Calculated properties

1. CaPd2GeSi (space group P4/nmm): r2SCAN meta-GGA width of hyperbolic range 0.00 eV, mean interband ε2 from 800 to 2500 nm 40
2. NbNi6Te2 (space group I4mm): r2SCAN meta-GGA width of hyperbolic range 0.00 eV, mean interband ε2 from 800 to 2500 nm 42
3. Ta2V3Mo3 (space group Immm): r2SCAN meta-GGA width of hyperbolic range 0.00 eV, mean interband ε2 from 800 to 2500 nm 39
4. Ta2VMo (space group P4/mmm): r2SCAN meta-GGA width of hyperbolic range 0.00 eV, mean interband ε2 from 800 to 2500 nm 53
5. CaMn2Si2C (space group P4/mmm): r2SCAN meta-GGA width of hyperbolic range 0.00 eV, mean interband ε2 from 800 to 2500 nm 35
6. BaPF (space group Cmcm): r2SCAN meta-GGA width of hyperbolic range 2.14 eV, mean interband ε2 from 800 to 2500 nm 5.2
7. Sr2Cu2Si (space group C2/c): r2SCAN meta-GGA width of hyperbolic range 0.00 eV, mean interband ε2 from 800 to 2500 nm 36
8. Rh4AgGa5 (space group P4/mmm): r2SCAN meta-GGA width of hyperbolic range 0.00 eV, mean interband ε2 from 800 to 2500 nm 40
9. CaCuGa4 (space group Cmcm): r2SCAN meta-GGA width of hyperbolic range 0.00 eV, mean interband ε2 from 800 to 2500 nm 63
10. Sr2GaSi3 (space group Pmm2): r2SCAN meta-GGA width of hyperbolic range 0.00 eV, mean interband ε2 from 800 to 2500 nm 25
11. LaY2SnC (space group P4/mmm): r2SCAN meta-GGA width of hyperbolic range 0.00 eV, mean interband ε2 from 800 to 2500 nm 16
12. Mg6AuZn2 (space group P-3m1): r2SCAN meta-GGA width of hyperbolic range 0.00 eV, mean interband ε2 from 800 to 2500 nm 69
13. ScPd2Ge3 (space group I4/mmm): r2SCAN meta-GGA width of hyperbolic range 0.00 eV, mean interband ε2 from 800 to 2500 nm 39
14. Hf6PdBi2 (space group P-62m): r2SCAN meta-GGA width of hyperbolic range 0.00 eV, mean interband ε2 from 800 to 2500 nm 29
15. Ni6In2AlSn3 (space group Pmm2): r2SCAN meta-GGA width of hyperbolic range 0.00 eV, mean interband ε2 from 800 to 2500 nm 32
16. La3Ni2Rh6Pt (space group R-3m): r2SCAN meta-GGA width of hyperbolic range 0.00 eV, mean interband ε2 from 800 to 2500 nm 58
17. La8Bi3Te4Se (space group R-3m): r²SCAN+rVV10 width of hyperbolic range 0.00 eV, mean interband ε2 from 800 to 2500 nm 3.9
18. Sr2PtZn7 (space group P-4m2): r2SCAN meta-GGA width of hyperbolic range 0.00 eV, mean interband ε2 from 800 to 2500 nm 43
19. Rh2Ga (space group I4/mmm): r2SCAN meta-GGA width of hyperbolic range 0.00 eV, mean interband ε2 from 800 to 2500 nm 39
20. LaNi8P2 (space group C2/m): r2SCAN meta-GGA width of hyperbolic range 0.00 eV, mean interband ε2 from 800 to 2500 nm 47
21. SrPtCuIn5 (space group Imm2): r2SCAN meta-GGA width of hyperbolic range 0.00 eV, mean interband ε2 from 800 to 2500 nm 44
22. HfZrPt2 (space group Amm2): r2SCAN meta-GGA width of hyperbolic range 0.00 eV, mean interband ε2 from 800 to 2500 nm 41
23. Sc2PtAu (space group Amm2): r2SCAN meta-GGA width of hyperbolic range 0.00 eV, mean interband ε2 from 800 to 2500 nm 41
24. Sr2Cu2Ag (space group Immm): r2SCAN meta-GGA width of hyperbolic range 0.00 eV, mean interband ε2 from 800 to 2500 nm 39
25. Au3Ge4 (space group C2/m): r2SCAN meta-GGA width of hyperbolic range 0.00 eV, mean interband ε2 from 800 to 2500 nm 53
26. BaCuSnP (space group P4/nmm): r²SCAN+rVV10 width of hyperbolic range 0.76 eV, mean interband ε2 from 800 to 2500 nm 8.0
27. Ti2RhPdAl2 (space group P-6m2): r2SCAN meta-GGA width of hyperbolic range 0.00 eV, mean interband ε2 from 800 to 2500 nm 51
28. V5Zn (space group C2/m): r2SCAN meta-GGA width of hyperbolic range 0.00 eV, mean interband ε2 from 800 to 2500 nm 57
29. Sr3Cu9Si2 (space group Immm): r2SCAN meta-GGA width of hyperbolic range 0.00 eV, mean interband ε2 from 800 to 2500 nm 27
30. BaPtSi3 (space group I4mm): r2SCAN meta-GGA width of hyperbolic range 0.00 eV, mean interband ε2 from 800 to 2500 nm 34
31. Ca2RuIr3Si4 (space group P-4m2): r2SCAN meta-GGA width of hyperbolic range 0.00 eV, mean interband ε2 from 800 to 2500 nm 32
32. Sc2MgAg2 (space group P4/mbm): r2SCAN meta-GGA width of hyperbolic range 0.00 eV, mean interband ε2 from 800 to 2500 nm 34